Nb5SnB2 in I4/mcm / r2SCAN / ρλ along the worst axis 22.8 ×10⁻¹⁶ Ω m²
Ti2WAgAl8 in P4mm, Ge substituting for Al (next to 8 Al and 4 W), 1 in 16 / PBEsol / substitutional energy 0.63 eV
Ti2ZrVGe2 in P-4m2 / PET-OMat-S (machine-learned potential) / G_VRH 31.69 GPa / Hill Young's modulus E_H 87.49 GPa / single-crystal elastic constant C11 137.7 GPa / single-crystal elastic constant C12 135.4 GPa / single-crystal elastic constant C13 74.08 GPa / single-crystal elastic constant C33 260.9 GPa
stannite-type Cu2HgSnSe4, shear strain of +3% between the [001] and [110] directions / PET-MAD-S 1.6+D3(BJ) (machine-learned potential) / wavenumber of the lowest-lying optical phonon at the Brillouin zone centre (negative if imaginary) 35.88 1/cm
Rb2PdPtO4 in Amm2, +1.2% biaxial strain in the (100) plane / LDA / atomic volume 20.0 Å3/atom
Bi6MoO12 in R-3 / r2SCAN / ρ 8.75 g/cm3 / E_compound − E_competing phases 31 meV/atom / cohesive energy (E_coh) 4.29 eV atom⁻¹
Hf2Zn2Al in Cmmm / r2SCAN / mean atoms-in-molecules (AIM) charge on Hf 1.04 e / mean atoms-in-molecules (AIM) charge on Zn -0.96 e / mean atoms-in-molecules (AIM) charge on Al -0.16 e
Cs2NaVO4 in P2_1/m / r2SCAN / magnitude of e²qQ/h at the V site 1.06 MHz / frequency of the uppermost V NQR line 0.214 MHz
Sr4MnF10 in I4/m / r2SCAN+U / heat of formation -3.96 eV atom⁻¹
La2Pd2SiAs in P-6m2 / r2SCAN / absorptive part of the interband relative permittivity at 3 eV 10 / absorptive part of the interband relative permittivity at 5 eV 7.9
Sr2PdPt3Sn4 in P-4m2 / r2SCAN / σ_abs/V for a small spherical nanoparticle in water at λ = 400–700 nm 32 μm²/μm³ / σ_abs/V for a small spherical nanoparticle in water at λ = 700–1350 nm 5.1 μm²/μm³
Ta2Ru3Sn2 in R3m / r2SCAN / Frohlich constant for electrons 0.246 / electron-polaron binding energy E_b 7.6 meV / polaron mass for electrons 0.33 m_0 / hole polaron coupling constant (Froehlich alpha) 0.381 / hole polaron binding energy 12 meV / polaron-renormalized hole effective mass 0.77 m_0